Formula; Space group; Method; Remark; Formation energy [eV/atom]
KSrCdBr5; C2/c; r2SCAN+rVV10; -; -1.7
Cr2MoRu; R-3m; AM05; doubtful: it includes the strain energy of another functional's geometry; 0.2
Sr3AlAs3; Cmce; r2SCAN+rVV10; -; -1.3
TeSe2; P-3m1; HSE06+D3; -; 0.0